| Crystal | Symmetry | System | Method | Remark | Result |
|---|---|---|---|---|---|
| Ba₂N₂Br | C2/c, #15 | -1.6% uniaxial strain parallel to [100] | PET-MAD-S 1.6 (machine-learned potential) | - | lowest optical phonon at the zone centre (negative if imaginary) 65.73 cm⁻¹ |
| LaAsS | Pnma, #62 | mobile holes (h⁺) | r2SCAN + SOC | The undoped crystal's own electrons and holes change the coefficient by 10 μV/K or more up to 10¹⁸ per cm³ at 300 K, up to 10¹⁹ at 600 K and up to 10²⁰ at 900 K, and the second set's often at heavier doping and lower temperature too. Those values, of which some even have their sign reversed, hang on the gap, and on giving electrons and holes the same relaxation time. r2SCAN usually makes a gap too narrow. HSE06 gives these bands a gap of 0.10 eV | Seebeck coefficient at 900 K (doping 1e+18 per cm³) -51 μV/K; Seebeck coefficient at 900 K (doping 1e+19 per cm³) -22 μV/K; Seebeck coefficient at 900 K (doping 1e+20 per cm³) 95 μV/K; Seebeck coefficient at 900 K (doping 1e+21 per cm³) 71 μV/K |
| Rb2PdTe3O12 | R-3m | - | r2SCAN | - | mean Bader charge (Rb) 0.91 e; mean Bader charge (Pd) 1.62 e; mean Bader charge (Te) 3.47 e; mean Bader charge (O) -1.15 e |
| AgCu2SbO4 | P2/c | - | r2SCAN+rVV10 | - | density 6.99 g/cm³; energy above competing phases 121 meV/atom; cohesive energy 4.08 eV/atom |
| K₃Np₃HfS₈ | R3̄m, #166 | - | r2SCAN+rVV10 | - | field gradient Vzz (K) -1.85 ×10²¹ V/m²; field gradient's asymmetry (K) 0.09; quadrupole coupling size (K) 2.70 MHz; highest NQR line (K) 1.35 MHz; field gradient Vzz (Hf) 1.73 ×10²¹ V/m²; field gradient's asymmetry (Hf) 0.00 |
| Sc6Ir3NiPd2 | Cmmm | - | PET-OMat-S (machine-learned potential) | - | bulk modulus 128 GPa |
| BiS₂ | C2/m, #12 | Cl dopant on a S site (Cl_S), 4i Wyckoff site with reduced coordinates (0.16, 0, 0.84) | HSE06 | - | transition level above valence band (+1/-1) 1.29 eV; transition level below conduction band (+1/-1) 0.40 eV |
| CeZnIn | P6₃/mmc, #194 | - | r2SCAN | - | field gradient Vzz (Zn) 6.38 ×10²¹ V/m²; field gradient's asymmetry (Zn) 0.03; quadrupole coupling size (Zn) 18.8 MHz; highest NQR line (Zn) 5.65 MHz; field gradient Vzz (In) 5.93 ×10²¹ V/m²; field gradient's asymmetry (In) 0.05 |
| Rb₂LiRhF₆ | R3̄m, #166 | - | r2SCAN + SOC | - | valence spin splitting 0.00 meV; valence spin splitting coefficient α 0.00 eV Å; conduction spin splitting 0.00 meV; conduction spin splitting coefficient α 0.00 eV Å |
| BaAuSb | P6₃/mmc, #194 | conduction electrons | r2SCAN + SOC | The undoped crystal's own electrons and holes change the coefficient by 10 μV/K or more up to 10¹⁹ per cm³ at 300 K, up to 10²⁰ at 600 K and up to 10²⁰ at 900 K, and the second set's often at heavier doping and lower temperature too. Those values, of which some even have their sign reversed, hang on the overlap, and on giving electrons and holes the same relaxation time. r2SCAN can close a real gap | highest power factor over relaxation time (300 K) 5.7 ×10¹⁰ W/(m K² s); highest power factor over relaxation time (600 K) 24 ×10¹⁰ W/(m K² s); highest power factor over relaxation time (900 K) 47 ×10¹⁰ W/(m K² s) |
| LaTiPt₂Zn | I4̄m2, #119 | - | PBEsol+DMFT | - | largest lasting moment of a d shell in the paramagnet 0.316 μB; largest instantaneous moment of a d shell 1.642 μB; mass enhancement of the quasiparticles 1.158 |
| MgGa₂SnN₄(102) slab | I4̄2m, #121 | - | r2SCAN | - | surface energy 1.88 J/m2 |
| MgZn₂As₂ | P3̄m1, #164 | - | r2SCAN+rVV10 | - | shear modulus 37 GPa; Young's modulus 96 GPa |
| Ag₈InGa₂ | C2/m, #12 | - | r2SCAN | - | electrons per atom (filled shells, Ga 4s) 1.4; band centre from the Fermi level (filled shells, Ga 4s) -6.35 eV; electrons per atom (filled shells, Ga 4p) 2.5; band centre from the Fermi level (filled shells, Ga 4p) -3.49 eV |
| Fe₃CrO₆(100) slab | Ia3̄, #206 | - | r2SCAN+U | - | surface energy 1.71 J/m2 |
| BaIn₂Ga | Amm2, #38 | - | r2SCAN | - | electrons per atom (filled shells, Ga 4s) 1.3; band centre from the Fermi level (filled shells, Ga 4s) -5.91 eV; electrons per atom (filled shells, Ga 4p) 2.2; band centre from the Fermi level (filled shells, Ga 4p) -2.65 eV |